Computed values

Compound	Symmetry	System	Functional	Remark	Result
Cr-Fe-Ni compound CrFe<sub>2</sub>Ni<sub>5</sub>	I4/mmm	-	PBEsol+SOC	doubtful	N(E) within ~0.2 eV of E<sub>F</sub> 0.913 states/eV per atom; maximum local spin moment 2.545 μ_B; largest single-atom μ<sub>orb</sub> (magnitude) 0.058 μ_B
barium silver manganese sulfide (BaAg<sub>2</sub>MnS<sub>4</sub>)	I222	-	DFT-PBEsol	-	N(E) within ~0.2 eV of E<sub>F</sub> 0.372 states/eV per atom; electron spin polarization in an energy window around E<sub>F</sub> 86.33 %; maximum local spin moment 2.853 μ_B
Ti-Ni-Al compound Ti<sub>2</sub>Ni<sub>2</sub>Al	P4/mbm	(100) slab, 10.1 Å film	HSEsol	-	N(E) within ~0.2 eV of E<sub>F</sub> 0.606 states/eV per atom
copper cobalt germanide (Cu<sub>3</sub>Co<sub>4</sub>Ge<sub>2</sub>)	P-3m1	-	DFT-PBEsol	-	N(E) within ~0.2 eV of E<sub>F</sub> 0.811 states/eV per atom; electron spin polarization in an energy window around E<sub>F</sub> -48.96 %; maximum local spin moment 0.800 μ_B
Hf-Pt-In compound HfPtIn<sub>5</sub>	P4/mmm	-	DFT-r2SCAN	-	N(E) within ~0.2 eV of E<sub>F</sub> 0.395 states/eV per atom; VRH shear modulus G 23.61 GPa; Young's modulus E in the Hill approximation 65.18 GPa; elastic tensor component C<sub>11</sub> 133.3 GPa; elastic tensor component C<sub>12</sub> 58.52 GPa; elastic tensor component C<sub>13</sub> 76.00 GPa
Ta2C	P-31m	-	SG4	-	N(E) within ~0.2 eV of E<sub>F</sub> 0.355 states/eV per atom
tantalum tungsten molybdenum silicide (TaWMoSi<sub>6</sub>)	Fmm2	-	DFT-PBEsol	-	N(E) within ~0.2 eV of E<sub>F</sub> 0.279 states/eV per atom; VRH shear modulus G 168.8 GPa; Young's modulus E in the Hill approximation 400.8 GPa; VRH Poisson's ratio 0.187; speed of sound (longitudinal, polycrystalline) 7.184 km s⁻¹; v<sub>t</sub> (polycrystal) 4.458 km s⁻¹
alpha-tin	-	-3% uniaxial strain along [110], other dimensions held	v2-sregTM	-	N(E) within ~0.2 eV of E<sub>F</sub> 0.039 states/eV per atom